Computed values

Crystal  Symmetry  Method  Remark  Result
hexagonal Ni₂NbGa  P6₃/mmc, no. 194  r²SCAN  the magnetic order is undecided  net moment per formula unit 0.2 μB
rhombohedral YThAs₂  R-3m, no. 166  r²SCAN+rVV10  -  total spin moment per formula unit 0.00 μB
rhombohedral La₂NiZrO₆  R-3, no. 148  r²SCAN+rVV10  not the ground state  net moment per formula unit 2.0 μB
rhombohedral Bi₂CdO₄  R-3m, no. 166  HSE06+D3  -  total magnetic moment per formula unit 0.00 μB
monoclinic oxovanadium(IV) hydroxide  C2/c, no. 15  r²SCAN+D4  -  magnetic moment 0.00 μB per formula unit
monoclinic Li₄SbVO₆  C2, no. 5  GGA-PBE  another spin order may be lower  net moment 2.00 μB/formula unit
CoIn2  Fddd  r²SCAN  the magnetic order is undecided  net magnetic moment 0.00 μB/formula unit
Ba2CdAs2  Ibam  r²SCAN+rVV10  -  total spin moment 0.00 μB/formula unit
tetragonal Sc₄NiPt₂  I4/mmm, no. 139  r²SCAN  the magnetic order is undecided  total spin moment per formula unit 0.00 μB
rhombohedral Ta₃As₂Te₂  R-3m, no. 166  r²SCAN+rVV10  -  total magnetic moment 0.00 μB/formula unit
NaSnI3  Pnma  HSE06  -  magnetic moment 0.00 μB per formula unit
orthorhombic MnZr₂MoB₈  Pmmm, no. 47  WC  another spin order may be lower  total magnetic moment 3.13 μB per formula unit
orthorhombic FeCoB  Fmmm, no. 69  GGA-PBEsol  -  total magnetic moment 2.75 μB per formula unit
orthorhombic zirconium diphosphide  Pnma, no. 62  r²SCAN+rVV10  -  total magnetic moment per formula unit 0.00 μB
La3PtSn3  C2/m  r²SCAN  -  total magnetic moment 0.79 μB per formula unit
rhombohedral Co₄Fe  R-3m, no. 166  HSE06  -  total magnetic moment per formula unit 10.37 μB
tetragonal Mn₂NiSi  P4/mmm, no. 123  PBEsol+SOC  another spin order may be lower  total magnetic moment per formula unit 3.82 μB
rhombohedral trisilver arsenate  R3c, no. 161  HSE06  -  net moment per formula unit 0.00 μB
orthorhombic Be₄TeS₃  Pmn2₁, no. 31  r²SCAN  -  total spin moment 0.00 μB per formula unit
rhombohedral PbMg₃Ti₄O₁₂  R-3, no. 148  r²SCAN  -  total magnetic moment 0.00 μB/formula unit
cubic Li₁₅AgS₈  F-43m, no. 216  r²SCAN+rVV10  -  total magnetic moment per formula unit 0.00 μB
orthorhombic distrontium silicide  -  HSE06  -  magnetic moment 0.00 μB per formula unit
orthorhombic URh₂B₂C  Fmmm, no. 69  AM05  another spin order may be lower  total magnetization 1.75 μB per formula unit
tetragonal AgBaTeF  P4/nmm, no. 129  r²SCAN  -  net magnetic moment 0.00 μB/formula unit
tetragonal YRh₂Hg  P4/mmm, no. 123  r²SCAN+rVV10  -  total magnetic moment per formula unit 0.00 μB
monoclinic TlBiF₄  P2₁/m, no. 11  PBE0  -  net magnetic moment 0.00 μB/formula unit
monoclinic FePd₈Cu₂  C2/m, no. 12  r²SCAN  -  net magnetic moment 5.62 μB/formula unit
Mn2PtAl2  Cmmm  r²SCAN+rVV10  -  total spin moment 0.00 μB per formula unit
monoclinic LiMoBr₆  C2/m, no. 12  r²SCAN+U+rVV10  -  magnetic moment per formula unit 1.00 μB
tetragonal Cs₂CuF₄  I4/mmm, no. 139  r²SCAN+SOC  other calculations of this phase find no net moment  total spin moment 1.00 μB per formula unit
cubic MnCo  Pm-3m, no. 221  MVS  -  total spin moment 4.93 μB per formula unit
Na2V2Br5Cl  Amm2  r²SCAN  not the ground state; doubtful: two programs disagree under PBEsol  net magnetic moment 6.0 μB/formula unit